{"compound": "GaInAu2", "space_group": "#11", "system": "(001) facet, top layer half a layer of Ga, then Au and, on the other side, top layer half a layer of Ga, then In", "method": "r2SCAN", "avg. surface energy γ_s [J m-2]": 0.79, "average isotropic surface stress (positive = tensile) [N/m]": 0.8}
{"compound": "Tl2PtCl6(111)/CrGeTe3(0001) heterojunction", "method": "r2SCAN+rVV10 with HSE06 band edges", "VBO (Tl2PtCl6 − CrGeTe3) [eV]": -2.13}
{"compound": "La3Rh2NiSn3", "space_group": "P-62m", "method": "vdW-DF3-opt2", "density of electronic states g(E) within roughly 0.2 eV on either side of the Fermi level [states/eV per atom]": 0.596}
{"compound": "GaZnAg2Y4", "space_group": "#166", "method": "PET-OMat-S (machine-learned potential)", "remark": "without LO-TO splitting", "highest optical phonon frequency at Γ [cm⁻¹]": 145}
{"compound": "In5CuSe8", "space_group": "#111", "system": "600 K", "method": "r2SCAN+rVV10", "ω at 50% κ_ph accumulation [cm⁻¹]": 29, "ω at 90% κ_ph accumulation [cm⁻¹]": 61}
{"compound": "Co4MgB4", "space_group": "#137", "method": "r2SCAN", "intraband plasma frequency [eV]": 3.18, "root mean square (RMS) electron velocity on the Fermi surface [×10⁵ m/s]": 3.16, "ρ_0λ product [×10⁻¹⁶ Ω m²]": 16.1}
{"compound": "Be5Si3", "space_group": "P63/mmc", "method": "PBEsol", "volume [A^3/atom]": 12.4}
{"compound": "SnIn2MgAs4", "space_group": "#121", "system": "(001)-plane biaxial strain: +1.5%", "method": "MS2", "theoretical lowest direct band-gap energy E_dir [eV]": 0.373}
{"compound": "AgPdY2", "space_group": "#38", "method": "PBEsol", "density of electronic states g(E) within roughly 0.2 eV on either side of the Fermi level [states/eV per atom]": 0.639, "mean carrier speed at the Fermi energy [10⁵ m/s]": 4.202, "polycrystalline shear modulus in the Voigt-Reuss-Hill approximation [GPa]": 25.66, "polycrystalline Young's modulus (Hill) [GPa]": 69.64, "ν_VRH": 0.357, "speed of sound (longitudinal, polycrystalline) [km/s]": 4.006}
{"compound": "SnPd5Te2", "space_group": "#139", "system": "(001)-plane biaxial strain: +2%", "method": "HSE06+D3(BJ)", "theoretical electronic band gap [eV]": 0.00}
{"compound": "ULaO2I2", "space_group": "#99", "method": "r2SCAN+rVV10", "first-neighbor distance r(U–O) [Å]": 2.37, "first-neighbor distance r(La–O) [Å]": 2.38, "first-neighbor distance r(U–I) [Å]": 3.41, "first-neighbor distance r(La–I) [Å]": 3.45}
{"compound": "AlCdSbS", "space_group": "#160", "method": "r2SCAN's bands fitted to HSE06's (with spin-orbit coupling)", "HSE06+SOC band gap of the bands used [eV]": 0.83}